DFT results

PET-OMAD-S (machine-learned potential) run on Heusler HfNi2Al (Fm-3m) finished: conventional cell volume (Z = 4) = 218.7 Å³
r2SCAN run on Li2S4SeSi (Pnma) finished: conventional cell volume = 729.6 Å³, number of atoms in the cell = 32
r2SCAN run on Cs2F6RbSm (P2_1/c) finished: conventional cell volume = 461.0 Å³, number of atoms in the cell = 20
MACE-MPA-0 (machine-learned potential) run on Cd2Hg3Te6Zn (P1) finished: conventional cell volume = 427.0 Å³, number of atoms in the cell = 12, volume per atom = 35.58 Å³
r2SCAN+rVV10 run on Ge2La6SbSe3 (C2/m) finished: conventional cell volume = 728.4 Å³, number of formula units Z = 2, volume per atom = 30.35 Å³
r2SCAN run on O12V2W3 (Cmm2) finished: conventional cell volume (Z = 2) = 385.9 Å³
r2SCAN+U run on MgMn2O4Zn (Pm) finished: conventional cell volume (8 atoms) = 100.5 Å³
PET-MAD-S 1.6 (machine-learned potential) run on MgCdHgZnS4 (Pm) finished: conventional cell volume = 186.4 Å³, number of formula units Z = 1
LDA run on SiTe2 (P6_3/mmc) finished: conventional cell volume (6 atoms) = 155.0 Å³
PBEsol run on Co5Fe4Mn (P2/m) (remark: doubtful) finished: conventional cell volume = 102.2 Å³, number of formula units Z = 1
PBE run on ScZr3 (Pm-3m) finished: conventional cell volume = 93.07 Å³, number of formula units Z = 1
PBEsol run on TaSn (P6/mmm) finished: conventional cell volume (Z = 3) = 135.5 Å³
HSE06 run on Bi2Br2CuO4Y (I-4m2) finished: conventional cell volume = 369.6 Å³, number of atoms in the cell = 20
PBEsol run on Co4Ni2Pd3Pt3 (P1) finished: conventional cell volume (Z = 1) = 154.4 Å³, volume per atom = 12.87 Å³
MACE-MPA-0 (machine-learned potential) run on BaCa2Bi2 (Cmc21) finished: conventional cell volume = 765.6 Å³, number of atoms in the cell = 20
LDA run on As2CdLi2Mg (P-4m2) finished: conventional cell volume = 114.3 Å³, number of formula units Z = 1